First-principles data

[DFT (r2SCAN)] TiP-type ZrP, (20-21)-oriented surface: surface energy = 1.5 J/m²
[r2SCAN+rVV10] AgCdInS3 [Cm], (001)-oriented surface: surface energy = 0.6 J/m²
[DFT (r2SCAN)] Mn6AlSi [P4/mmm], (100)-oriented surface: surface energy = 2.0 J/m²
[DFT (r2SCAN)] CaMgZnP2 [P3m1], (01-11) surface: surface energy = 0.6 J/m²
[r2SCAN+rVV10] Zr2TaTe6 [C2/m], (20-1)-oriented surface: surface energy = 0.2 J/m²
[DFT (r2SCAN)] Ba3Au4In4 [Immm], (001)-oriented surface, Au termination above 2 In: surface energy = 0.7 J/m²
[r2SCAN+rVV10] Sc5Si3 [I4/mcm], (101)-oriented surface, film thickness 11.9 Å: surface energy = 1.5 J/m²
[DFT (r2SCAN)] LaYO2(O2) [P21/m], (001)-oriented surface: surface energy = 0.9 J/m²
[DFT (PBEsol)] VMo2 [I4/mmm], (001)-oriented surface, film thickness 18.4 Å: surface energy = 3.9 J/m²
[DFT (r2SCAN)] L21 Cu2HfAl, (110)-oriented surface: surface energy = 1.9 J/m²
[DFT (r2SCAN)] Ce2CoSi3 [P6/mmm], (20-21)-oriented surface, CoSi3 termination above 4 Ce: surface energy = 1.1 J/m²
[DFT (r2SCAN)] Ca2Bi2O2S3 [C2/m], (10-1) surface, ending in Ca over O: surface energy = 0.5 J/m²
[DFT (r2SCAN)] Ca2SF2 [P-3m1], (01-11) surface: surface energy = 0.5 J/m²
[r2SCAN+D3(BJ)-ATM] ZnAs2 [P43212], (001)-oriented surface, film thickness 9.7 Å: surface energy = 0.6 J/m²
[r2SCAN+rVV10] SmHgW2O8 [P-1], (001)-oriented surface, differently terminated: surface energy = 0.6 J/m²
[DFT (r2SCAN)] GeSCl2 [Pnna], (101)-oriented surface: surface energy = 0.0 J/m²
[DFT (r2SCAN)] tetragonal Ni3P, (110)-oriented surface, spin-unpolarized: surface energy = 1.4 J/m²
[DFT (r2SCAN)] TaNbGe [Pnma], (001)-oriented surface, film thickness 12.7 Å: surface energy = 2.3 J/m²
[r2SCAN+rVV10] Cs6BeBi2Te [R-3m], (01-15)-oriented surface: surface energy = 0.2 J/m²
[SG4] K2HOBr [P21/m], (100)-oriented surface, film thickness 6.3 Å: surface energy = 0.2 J/m²
[DFT (r2SCAN)] BeZnSi2As4 [I-4], (100)-oriented surface: surface energy = 0.9 J/m²
[DFT (r2SCAN)] TiNiRh2 [P4/mmm], (101)-oriented surface: surface energy = 2.5 J/m²
[hybrid DFT (HSE06)] Ta10W [C2/m], (001)-oriented surface, film thickness 18.5 Å (remark: doubtful: it includes the strain energy of another functional's geometry): surface energy = 3.0 J/m²
[DFT (r2SCAN)] NiCu3 [Pm-3m], (111)-oriented surface, spin-unpolarized: surface energy = 1.7 J/m²